* Ni5O8 (C2/m): HSE (remark: not the ground state) unit cell volume 245.3 Å³, number of atoms in the cell 26